According to r2SCAN+rVV10, O17 Y8 [P-1, #2] has a net magnetic moment of 0.00 μB per formula unit.
According to GGA-PBE, Co1 Cu1 [P2/m, #10] (remark: another spin order may be lower) has a magnetic moment per formula unit of 1.57 μB.
At the r²SCAN level, Co2 Fe1 Ni8 [C2/m, #12] shows a total spin moment per formula unit of 12.4 μB.
According to HSE06, K8 O1 Se3 [Pm-3m, #221] has a magnetic moment per formula unit of 0.00 μB.
At the r2SCAN+U level, Mg1 O6 Pd1 V2 [Amm2, #38] (remark: the magnetic order is undecided) shows a total magnetic moment per formula unit of 2.0 μB.
At the HSE06 level, O6 Ta2 V1 [P-31m, #162] (remark: other calculations of this phase find no net moment) shows a magnetic moment per formula unit of 3.00 μB.
According to r²SCAN, C1 Nb3 P1 [Cmcm, #63] has a magnetic moment of 0.00 μB per formula unit.
According to r²SCAN, Ni2PdCl6 [P-3m1] (remark: the magnetic order is undecided) has a total magnetic moment per formula unit of 0.00 μB.
According to r²SCAN, C1 La1 Mn2 Si2 Y1 [Cm, #8] has a net moment of 0.02 μB/formula unit.
According to rSCAN, CoPd [R-3m] has a total magnetic moment of 2.28 μB/formula unit.
According to r²SCAN, Ga1 Mn1 [Pmma, #51] has a net moment of 0.00 μB/formula unit.
At the r²SCAN level, Cd1 Mg2 S2 Se1 [Cmc21, #36] shows a net magnetic moment of 0.00 μB per formula unit.
At the r²SCAN level, Ni3 Sc2 [Immm, #71] shows a M_tot of 0.00 μB per formula unit.
According to GGA-PBE, Co2 Si2 Y1 [I4/mmm, #139] has a total magnetic moment of 0.00 μB per formula unit.
At the r²SCAN level, Al1 Ga3 Ni4 Y2 [P-4m2, #115] shows a magnetic moment of 0.00 μB per formula unit.
At the r2SCAN+rVV10 level, Ag2S [I4132] shows a net moment of 0.00 μB/formula unit.